cubic perovskite CsF₃Yb, n-type carriers by HSE06 with spin–orbit coupling → Seebeck coefficient (1e+18 cm⁻³ doping, 600 K) -476 μV K⁻¹, Seebeck coefficient (1e+19 cm⁻³ doping, 600 K) -281 μV K⁻¹, Seebeck coefficient (1e+20 cm⁻³ doping, 600 K) -111 μV K⁻¹
2H-niobium diselenide, Mn at infinite dilution by r²SCAN+rVV10 (remark: it replaces Nb) → dissolution enthalpy under solute-saturated conditions 0.57 eV, ΔV -3.7 Å³ per solute atom, magnetic moment m of the solute -3.2 μ_B
Fe-Pd-Ag compound Fe₂Pd₈Ag (C2/m) by r²SCAN with spin–orbit coupling → anisotropy constant K 0.67 MJ/m³, anisotropy energy E_ani 0.34 meV per magnetic atom, μ₀H_a 2.6 T, hardness parameter κ 1.42, upper limit of the energy product 83 kJ/m³, spin-only saturation magnetization μ₀M_s 0.65 T
CoRh2Zn (P4/mmm) by r2SCAN → largest site-resolved magnetic moment 2.40 μ_B, spontaneous magnetization 0.82 T, modulus of the electron spin polarization P(E_F) 67 %, energy gain of the FM state over the most stable alternative spin configuration 9 meV per magnetic atom
zinc indium chromium sulfide (ZnInCrS₄) (Imma), 300 K by r2SCAN → ω at 50% κ_ph accumulation (100 nm grains) 60 cm-1, ω at 90% κ_ph accumulation (100 nm grains) 197 cm-1
crystalline HfTaN2 on amorphous HfSiO4 with 2 O/nm² between them by r²SCAN with HSE06 band edges (remark: a learned potential made the glass; doubtful) → E_F − E_v at the interface 3.387 eV
Cs2CoF6 (Fm-3m) by r²SCAN+U → spontaneous magnetization 0.066 T
Y2CuS (Cmcm) by the RPA on the bulk modulus (on r²SCAN's orbitals) → B_0 (RPA) 92.9 GPa
Pb(111) on MgO(110) (rock salt structure) by r²SCAN+rVV10 → interface distance d_int 2.53 Å
ZnSc5Se4 (I4/m) by r2SCAN → unscreened Drude plasma energy 2.63 eV, unscreened plasma energy (minimum over polarisation directions) 2.54 eV, lowest plasmon frequency 11.33 eV, −ε_1/ε_2 at 633 nm 0.14, α_s (opaque sample) 51 %, visible light transmission (VLT) through a 10 nm film 44 %
ordered Ta₀.₅Nb₁.₅CAs (P3m1) by r2SCAN → ε_1 at 633 nm -1.2, imaginary part of the dielectric function at 633 nm 23
B₂Co₂La₃N₃ (I4/mmm) by r2SCAN → ω_p 2.41 eV, square root of the mean-square Fermi velocity 3.62 ×10⁵ m/s, ρλ 32.8 ×10⁻¹⁶ Ω m², minimum unscreened plasma frequency 1.96 eV, ħω_p (max) 2.61 eV, resistivity × MFP along the best axis 26.7 ×10⁻¹⁶ Ω m²
Na3CeBr6 (C2) by r²SCAN+U → valence band edge splitting ΔE_v between spin channels 1.45 eV, width of the fully spin-polarized energy window above the CBM 0.85 eV
γ-bismuth pyrostannate by r2SCAN → modulus of rigidity (G) 79.8 GPa, Young's modulus 208 GPa, Poisson's ratio 0.30, volumetric mass density 8.50 g cm⁻³, bulk modulus under hydrostatic loading 176 GPa, universal anisotropy index A^U 0.01
Mn-Ir-Al compound Mn₃IrAl (P2₁2₁2₁), (012)-oriented surface by r2SCAN → E_surf 2.0 J/m^2
high-pressure clinoenstatite (magnesium metasilicate) by DD-RSH-CAM → calculated direct band gap 9.072 eV, median energy of optical transitions 17.37 eV [experiment: MgSiO3 (enstatite, Pbca): band gap = 8.8 eV (300 K, normal-incidence specular reflectance)]
amorphous Ge40S21Te21Se18 by r²SCAN+rVV10 (remark: a learned potential made the glass; this method failed its lab check; its conductivities tend to be low) → κ_AF(600 K) 0.175 W m-1 K-1
ordered LaIn₀.₅Ga₀.₅ (P4/mmm) by r2SCAN → modulus of rigidity (G) 24.3 GPa, Young's modulus 63.3 GPa, Poisson's ratio 0.30, volumetric mass density 6.65 g cm⁻³, bulk modulus under hydrostatic loading 53.2 GPa, universal anisotropy index A^U 2.1
Sr-Au-Al compound SrAu₂Al₂ (I4/mmm) by r2SCAN → unscreened Drude plasma energy 6.24 eV, unscreened plasma energy (minimum over polarisation directions) 5.93 eV, lowest plasmon frequency 9.56 eV, −ε_1/ε_2 at 633 nm 1.4, α_s (opaque sample) 24 %, visible light transmission (VLT) through a 10 nm film 35 %
Ba₃SeTe₂ (P-3m1), 300 K by r²SCAN+rVV10 → wavenumber below which vibrational modes carry 50% of the heat current 50 cm-1, wavenumber below which vibrational modes carry 90% of the heat current 85 cm-1
LN (LiNbO₃) (R3m) by r2SCAN → E_above_hull 102 meV atom⁻¹, E_coh 6.00 eV atom⁻¹, volumetric mass density 3.95 g cm⁻³ [experiment: LiNbO3 (R3c): density = 4.64 g/cm³ (298 K)]
LiInSe2 (Pna21), N on Se's site, site 4a at 0.08 0.63 0.38 by r²SCAN+rVV10 with HSE06 band edges → number of unpaired electrons (q = +3) 0.00, number of unpaired electrons (q = 0) 1, number of unpaired electrons (q = -1) 0.00
Ti-Ag compound Ti₃Ag₄ (I4/mmm) by r2SCAN → elastic modulus c11 154 GPa, elastic modulus c12 122 GPa, elastic modulus c13 104 GPa, elastic modulus c33 161 GPa, elastic modulus c44 77.2 GPa, elastic modulus c66 102 GPa
Rb3(B12H12)Cl (R-3m) by r2SCAN → slope of E_g versus pressure 144 meV/GPa, calculated volume deformation potential of the band gap a_V -2.55 eV, calculated dE_g^dir/d ln V -2.91 eV, bulk modulus under hydrostatic loading 17.7 GPa